AgNa2F4 (P21/c) (T = 300 K) was studied in r2SCAN meta-GGA, where its phonon thermal conductivity in the a direction inside one 100 nm grain equals 2.5 W/m-K, its intragrain lattice thermal conductivity along b for a grain size of 100 nm equals 1.6 W/m-K and its grain-interior phonon thermal conductivity parallel to c at 100 nm grain size equals 2.1 W/m-K. Within r2SCAN+rVV10, In2MnCuTe4 (I-42m) (T = 300 K) (remark: metallic, and in good metals electrons carry most of the heat; the lattice part leaves out scattering by electrons, so may be too high) is found to have a phonon thermal conductivity in the a direction inside one 100 nm grain of 1.3 W/m-K, an intragrain lattice thermal conductivity along b for a grain size of 100 nm of 1.3 W/m-K and a grain-interior phonon thermal conductivity parallel to c at 100 nm grain size of 1.0 W/m-K. Within r2SCAN meta-GGA, Al2Ga2GeO8 (C2/m) (T = 600 K) is found to have a phonon thermal conductivity in the a direction inside one 100 nm grain of 3.1 W/m-K, an intragrain lattice thermal conductivity along b for a grain size of 100 nm of 9.2 W/m-K and a grain-interior phonon thermal conductivity parallel to c at 100 nm grain size of 4.2 W/m-K. MoTeS (R3m) (T = 300 K) was studied in r2SCAN+rVV10, where its phonon thermal conductivity in the a direction inside one 100 nm grain equals 20 W/m-K, its intragrain lattice thermal conductivity along b for a grain size of 100 nm equals 20 W/m-K and its grain-interior phonon thermal conductivity parallel to c at 100 nm grain size equals 1.1 W/m-K. SrP (P-62m) (T = 600 K) was studied in r2SCAN+rVV10, where its phonon thermal conductivity in the a direction inside one 100 nm grain equals 2.0 W/m-K, its intragrain lattice thermal conductivity along b for a grain size of 100 nm equals 2.0 W/m-K and its grain-interior phonon thermal conductivity parallel to c at 100 nm grain size equals 2.1 W/m-K. Within r2SCAN meta-GGA, Zn2As2O7 (C2/c) (T = 300 K) is found to have a phonon thermal conductivity in the a direction inside one 100 nm grain of 1.6 W/m-K, an intragrain lattice thermal conductivity along b for a grain size of 100 nm of 2.0 W/m-K and a grain-interior phonon thermal conductivity parallel to c at 100 nm grain size of 2.3 W/m-K. Within r2SCAN+U, FeMnSbO6 (P42nm) (T = 300 K) is found to have a phonon thermal conductivity in the a direction inside one 100 nm grain of 12 W/m-K, an intragrain lattice thermal conductivity along b for a grain size of 100 nm of 12 W/m-K and a grain-interior phonon thermal conductivity parallel to c at 100 nm grain size of 13 W/m-K. Sn5MgTe6 (C2/m) (T = 300 K) was studied in r2SCAN+rVV10, where its phonon thermal conductivity in the a direction inside one 100 nm grain equals 1.1 W/m-K, its intragrain lattice thermal conductivity along b for a grain size of 100 nm equals 1.0 W/m-K and its grain-interior phonon thermal conductivity parallel to c at 100 nm grain size equals 1.2 W/m-K. Within r2SCAN meta-GGA, Pd2KO3 (R-3m) (T = 300 K) is found to have a phonon thermal conductivity in the a direction inside one 100 nm grain of 7.8 W/m-K, an intragrain lattice thermal conductivity along b for a grain size of 100 nm of 7.8 W/m-K and a grain-interior phonon thermal conductivity parallel to c at 100 nm grain size of 1.8 W/m-K. Ba2Ge (Pnma) (at 300 K) was studied in r2SCAN meta-GGA, where its phonon thermal conductivity in the a direction inside one 100 nm grain equals 0.65 W/m-K, its intragrain lattice thermal conductivity along b for a grain size of 100 nm equals 0.68 W/m-K and its grain-interior phonon thermal conductivity parallel to c at 100 nm grain size equals 0.66 W/m-K. Within r2SCAN meta-GGA, epsilon-Bi2O3 (Pccn) (at 300 K) is found to have a phonon thermal conductivity in the a direction inside one 100 nm grain of 0.79 W/m-K, an intragrain lattice thermal conductivity along b for a grain size of 100 nm of 2.3 W/m-K and a grain-interior phonon thermal conductivity parallel to c at 100 nm grain size of 1.2 W/m-K. Within r2SCAN meta-GGA, MgIn4SnS8 (R3m) (at 300 K) (remark: metallic, and in good metals electrons carry most of the heat; the lattice part leaves out scattering by electrons, so may be too high) is found to have a phonon thermal conductivity in the a direction inside one 100 nm grain of 1.4 W/m-K, an intragrain lattice thermal conductivity along b for a grain size of 100 nm of 1.4 W/m-K and a grain-interior phonon thermal conductivity parallel to c at 100 nm grain size of 1.5 W/m-K. Within r2SCAN+rVV10, MgCaBaAsP (Cmc21) (T = 600 K) is found to have a phonon thermal conductivity in the a direction inside one 100 nm grain of 1.5 W/m-K, an intragrain lattice thermal conductivity along b for a grain size of 100 nm of 0.79 W/m-K and a grain-interior phonon thermal conductivity parallel to c at 100 nm grain size of 1.1 W/m-K. Within r2SCAN+rVV10, PdK2Se2 (Immm) (T = 300 K) is found to have a phonon thermal conductivity in the a direction inside one 100 nm grain of 3.9 W/m-K, an intragrain lattice thermal conductivity along b for a grain size of 100 nm of 1.3 W/m-K and a grain-interior phonon thermal conductivity parallel to c at 100 nm grain size of 1.1 W/m-K. GdBi2O4Cl (P4/mmm) (at 300 K) was studied in r2SCAN meta-GGA, where its phonon thermal conductivity in the a direction inside one 100 nm grain equals 6.6 W/m-K, its intragrain lattice thermal conductivity along b for a grain size of 100 nm equals 6.6 W/m-K and its grain-interior phonon thermal conductivity parallel to c at 100 nm grain size equals 0.79 W/m-K. TlTmTe2 (R-3m) (at 300 K) was studied in r2SCAN+rVV10, where its phonon thermal conductivity in the a direction inside one 100 nm grain equals 1.1 W/m-K, its intragrain lattice thermal conductivity along b for a grain size of 100 nm equals 1.1 W/m-K and its grain-interior phonon thermal conductivity parallel to c at 100 nm grain size equals 0.79 W/m-K. Ni2La2O5 (P42/m) (T = 300 K) was studied in r2SCAN+U, where its phonon thermal conductivity in the a direction inside one 100 nm grain equals 4.7 W/m-K, its intragrain lattice thermal conductivity along b for a grain size of 100 nm equals 4.7 W/m-K and its grain-interior phonon thermal conductivity parallel to c at 100 nm grain size equals 8.2 W/m-K. AuCuSe2S2 (P21/m) (T = 300 K) was studied in r2SCAN meta-GGA, where its phonon thermal conductivity in the a direction inside one 100 nm grain equals 1.3 W/m-K, its intragrain lattice thermal conductivity along b for a grain size of 100 nm equals 3.5 W/m-K and its grain-interior phonon thermal conductivity parallel to c at 100 nm grain size equals 3.5 W/m-K. P2Se (P21/m) (T = 600 K) was studied in r2SCAN+rVV10, where its phonon thermal conductivity in the a direction inside one 100 nm grain equals 1.7 W/m-K, its intragrain lattice thermal conductivity along b for a grain size of 100 nm equals 7.5 W/m-K and its grain-interior phonon thermal conductivity parallel to c at 100 nm grain size equals 0.59 W/m-K. ordered MgSe0.5S0.5 (P3m1) (T = 300 K) was studied in r2SCAN meta-GGA, where its phonon thermal conductivity in the a direction inside one 100 nm grain equals 12 W/m-K, its intragrain lattice thermal conductivity along b for a grain size of 100 nm equals 12 W/m-K and its grain-interior phonon thermal conductivity parallel to c at 100 nm grain size equals 7.3 W/m-K. Within r2SCAN meta-GGA, Sc2O2S (P-3m1) (T = 600 K) is found to have a phonon thermal conductivity in the a direction inside one 100 nm grain of 6.3 W/m-K, an intragrain lattice thermal conductivity along b for a grain size of 100 nm of 6.3 W/m-K and a grain-interior phonon thermal conductivity parallel to c at 100 nm grain size of 4.2 W/m-K. β-OsP4 (T = 600 K) was studied in r2SCAN meta-GGA, where its phonon thermal conductivity in the a direction inside one 100 nm grain equals 6.4 W/m-K, its intragrain lattice thermal conductivity along b for a grain size of 100 nm equals 6.5 W/m-K and its grain-interior phonon thermal conductivity parallel to c at 100 nm grain size equals 6.4 W/m-K. Within r2SCAN meta-GGA, TiCr2Na2S6 (C2/m) (T = 600 K) is found to have a phonon thermal conductivity in the a direction inside one 100 nm grain of 2.0 W/m-K, an intragrain lattice thermal conductivity along b for a grain size of 100 nm of 1.8 W/m-K and a grain-interior phonon thermal conductivity parallel to c at 100 nm grain size of 0.77 W/m-K. RhSmSr3O6 (R-3c) (T = 600 K) was studied in r2SCAN meta-GGA, where its phonon thermal conductivity in the a direction inside one 100 nm grain equals 1.8 W/m-K, its intragrain lattice thermal conductivity along b for a grain size of 100 nm equals 1.8 W/m-K and its grain-interior phonon thermal conductivity parallel to c at 100 nm grain size equals 2.9 W/m-K.